Computed values

We ran DFT (r2SCAN) on Ag1 F6 Mn1 (space group P-1) (species: H2O) and found that its energy given off on taking up H2O is 1.16 eV per molecule and its mass that the first step takes up as H2O is 3.3 %.